Task: estimate the DFT (r2SCAN) result for tetragonal Ti13ScN16 (P4/mmm).
Answer: cell volume 298.8 Å³ and number of formula units Z 1